Computed values

Bi3Pd3La (space group P6_3/m)
functional: r²SCAN+rVV10
ρλ along the worst axis: 29.0 ×10⁻¹⁶ Ω m²

KRbSSe (space group P3m1)
functional: SOGGA11
calculated band-gap energy: 1.44 eV

CaSc2Te4 (space group P2/m)
functional: r²SCAN+rVV10 and r²SCAN
mean polar LO phonon energy: 28 meV

NbLuO4 (space group P2/c), interstitial H
functional: HSE06
charge-state transition level (0/+) referenced to the VBM: 3.93 eV
donor ionization energy (0/+): 1.04 eV
acceptor ionization energy (-/0): 4.07 eV
charge-state transition level (-/0) under the CBM: 0.90 eV

Ga4Cu2Ca3 (space group C2/m)
functional: r²SCAN
g(E_F): 0.48 per eV per atom

La6TeO12 (space group R-3), at 300 K
functional: r²SCAN
wavenumber below which modes carry 50% of the heat in a polycrystal with 100 nm grains: 63 cm-1
wavenumber below which modes carry 90% of the heat in a polycrystal with 100 nm grains: 156 cm-1

SnPbSr2O6 (space group P2_1/c)
functional: MS1
electron effective mass m*: 0.48 m₀

Fe2K2Rb4O5 (space group C2/m)
functional: r²SCAN+U shifted to the HSE06 gap
b-axis refractive index at 589 nm: 1.82
refractive index at 589 nm in a direction 43° from the a axis: 1.84
refractive index (589 nm, 43° from c): 1.88

PdAgO2 (space group P2/m)
functional: HSE06+SOC
undoped Seebeck coefficient along the best-conducting direction at 600 K: -600 μV K⁻¹
undoped Seebeck coefficient along the best-conducting direction at 900 K: -451 μV K⁻¹
intrinsic S at T = 600 K along the principal axis with the second-largest σ: -551 μV K⁻¹
intrinsic S at T = 900 K along the principal axis with the second-largest σ: -455 μV K⁻¹
undoped Seebeck coefficient along the third-best conducting direction at 600 K: 293 μV K⁻¹
undoped Seebeck coefficient along the third-best conducting direction at 900 K: 132 μV K⁻¹

SnNi2Co2U (space group Imm2), biaxial ε_∥ = +1.2%, (100) plane
functional: PET-OMat-S (machine-learned potential)
energy relative to the unstrained structure: 2.806 meV atom⁻¹
direction-averaged in-plane stress σ_ip (positive for tension): 2.638 GPa

Gd2CN3I (space group Cmmm)
functional: HSE06
calculated minimum direct band gap: 2.63 eV
calculated E_g (with SOC): 2.62 eV

V3Zn2O8 (space group C2/m), at T = 300 K
functional: r²SCAN+U
100 × F_cubic/F_harmonic at classical thermal displacements: 16
percentage contribution of four-phonon processes to the scattering of heat-carrying phonons: 10
tunnelling contribution as a percentage of thermal conductivity: 14